Calculated properties

r2SCAN+rVV10 predicts that Co3Ir3MoTi (P-4m2) has a volume of the conventional unit cell of 102.3 Å³ and a number of atoms in the cell of 8.